DFT results

* Ca2Zn3In (Cm): r2SCAN interband ε2 (0.5 eV) 52, interband ε2 (0.75 eV) 43, interband ε2 (1 eV) 43, interband ε2 (1.25 eV) 28, interband ε2 (1.5 eV) 28, interband ε2 (2 eV) 22
* CGaMoTi (P6₃mc): r2SCAN interband ε2 (0.5 eV) 6.3, interband ε2 (0.75 eV) 33, interband ε2 (1 eV) 40, interband ε2 (1.25 eV) 28, interband ε2 (1.5 eV) 21, interband ε2 (2 eV) 17